Simulation summary

TaV5C3 (R3) / DFT-PBEsol / C44 81.80 GPa / Poisson's ratio (Voigt–Reuss–Hill average) 0.287 / longitudinal wave speed cL in a polycrystal 7.107 km/s / polycrystalline transverse sound velocity 3.882 km/s / Debye temperature ΘD from the average sound velocity 577.2 K